{"compound": "trigonal Fe2ScF9 (iron scandium fluoride)", "space_group": "P-3m1", "system": "(01-11) face, terminated by half a layer of F, with Fe2ScF6 beneath", "method": "r²SCAN+U", "filled surface states above valence top [eV]": 1.66, "empty surface states below conduction bottom [eV]": 0.35, "tensile surface stress averaged over directions [N/m]": 0.8}
{"compound": "GaAl7P3As5", "space_group": "Pm", "system": "neutral Al vacancy (site 6 of 7), 32-atom cell, from the pure elements", "method": "MACE-MPA-0+D3(BJ) (machine-learned potential)", "defect formation energy [eV]": 3.7}
{"compound": "La6AuSe5", "space_group": "C2/m", "method": "r²SCAN+rVV10", "remark": "metallic, and in good metals electrons carry most of the heat", "bulk over shear modulus": 2.13, "longitudinal sound speed [km/s]": 4.09, "transverse sound speed [km/s]": 2.20, "mean sound speed [km/s]": 2.46, "Debye temperature [K]": 239, "minimum lattice thermal conductivity [W/(m K)]": 0.51}
{"compound": "Hf3Cu2In3", "space_group": "P-62m", "method": "DFT (r2SCAN)", "reflectance (450 nm) [%]": 52, "reflectance (550 nm) [%]": 52, "reflectance (633 nm) [%]": 57, "reflectance (650 nm) [%]": 57}